Computed values

Q: What does DFT-r2SCAN give for La2RuAg (space group Amm2)?
A: The unscreened free-carrier plasma energy ħω_p is 3.49 eV, the minimum unscreened plasma energy over polarizations is 3.35 eV, the lowest bulk plasmon energy is 10.92 eV, the plasmonic figure of merit −ε′/ε″ at 633 nm is 0.09, the solar absorptivity of the opaque material is 43 % and the daylight transmission at 10 nm thickness is 25 %.

Q: What does DFT-r2SCAN give for VNi4Pt (space group F-43m)?
A: The unscreened free-carrier plasma energy ħω_p is 3.07 eV, the lowest bulk plasmon energy is 9.06 eV, the plasmonic figure of merit −ε′/ε″ at 633 nm is 0.41, the solar absorptivity of the opaque material is 29 %, the daylight transmission at 10 nm thickness is 13 % and the mean interband ε″ (800–2500 nm) is 90.

Q: What does DFT-r2SCAN give for Sc3Ni4Si4 (space group Immm)?
A: The unscreened free-carrier plasma energy ħω_p is 2.81 eV, the minimum unscreened plasma energy over polarizations is 2.12 eV, the solar absorptivity of the opaque material is 49 %, the daylight transmission at 10 nm thickness is 23 % and the mean interband ε″ (800–2500 nm) is 22.

Task: estimate the DFT-r2SCAN result for YNi2Sb (space group P6_3/mmc).
Answer: unscreened free-carrier plasma energy ħω_p 4.08 eV, minimum unscreened plasma energy over polarizations 3.12 eV, lowest bulk plasmon energy 14.51 eV, solar absorptivity of the opaque material 49 %, daylight transmission at 10 nm thickness 39 % and width of the energy range where the principal components of Re ε differ in sign 0.00 eV

Q: What does DFT-r2SCAN give for LaPdPt4 (space group P-6m2)?
A: The unscreened free-carrier plasma energy ħω_p is 4.55 eV, the minimum unscreened plasma energy over polarizations is 4.09 eV, the plasmonic figure of merit −ε′/ε″ at 633 nm is 0.29, the solar absorptivity of the opaque material is 36 %, the daylight transmission at 10 nm thickness is 20 % and the width of the energy range where the principal components of Re ε differ in sign is 0.00 eV.

Task: estimate the DFT-r2SCAN result for LaNiZn2Ga (space group P4/mmm).
Answer: unscreened free-carrier plasma energy ħω_p 2.74 eV, minimum unscreened plasma energy over polarizations 2.67 eV, lowest bulk plasmon energy 13.20 eV, solar absorptivity of the opaque material 47 %, daylight transmission at 10 nm thickness 19 % and width of the energy range where the principal components of Re ε differ in sign 0.00 eV

Q: What does DFT-r2SCAN give for SrMg3Zn (space group P2_1/m)?
A: The unscreened free-carrier plasma energy ħω_p is 4.01 eV, the minimum unscreened plasma energy over polarizations is 3.54 eV, the lowest bulk plasmon energy is 10.29 eV, the plasmonic figure of merit −ε′/ε″ at 633 nm is 1.1, the solar absorptivity of the opaque material is 25 % and the daylight transmission at 10 nm thickness is 27 %.

Q: What does DFT-r2SCAN give for Sc2AlGe2 (space group C2/m)?
A: The unscreened free-carrier plasma energy ħω_p is 2.92 eV, the minimum unscreened plasma energy over polarizations is 2.52 eV, the lowest bulk plasmon energy is 16.11 eV, the solar absorptivity of the opaque material is 46 %, the daylight transmission at 10 nm thickness is 22 % and the width of the energy range where the principal components of Re ε differ in sign is 0.00 eV.

Task: estimate the DFT-r2SCAN result for Fe3Ir4 (space group I4/mmm).
Answer: unscreened free-carrier plasma energy ħω_p 5.37 eV, minimum unscreened plasma energy over polarizations 3.24 eV, plasmonic figure of merit −ε′/ε″ at 633 nm 0.32, solar absorptivity of the opaque material 29 %, daylight transmission at 10 nm thickness 13 % and width of the energy range where the principal components of Re ε differ in sign 0.00 eV

Task: estimate the DFT-r2SCAN result for La2Zn3Al5 (space group P-4m2).
Answer: unscreened free-carrier plasma energy ħω_p 3.18 eV, minimum unscreened plasma energy over polarizations 2.45 eV, lowest bulk plasmon energy 13.31 eV, plasmonic figure of merit −ε′/ε″ at 633 nm 0.21, solar absorptivity of the opaque material 36 % and daylight transmission at 10 nm thickness 17 %

Task: estimate the DFT-r2SCAN result for Ba2Au4Ga3Al (space group P-4m2).
Answer: unscreened free-carrier plasma energy ħω_p 4.39 eV, minimum unscreened plasma energy over polarizations 3.69 eV, lowest bulk plasmon energy 11.00 eV, plasmonic figure of merit −ε′/ε″ at 633 nm 0.46, solar absorptivity of the opaque material 35 % and daylight transmission at 10 nm thickness 25 %

Q: What does DFT-r2SCAN give for Sr3In5 (space group Cmcm)?
A: The unscreened free-carrier plasma energy ħω_p is 2.54 eV, the minimum unscreened plasma energy over polarizations is 1.82 eV, the lowest bulk plasmon energy is 10.93 eV, the solar absorptivity of the opaque material is 43 %, the daylight transmission at 10 nm thickness is 18 % and the width of the energy range where the principal components of Re ε differ in sign is 0.00 eV.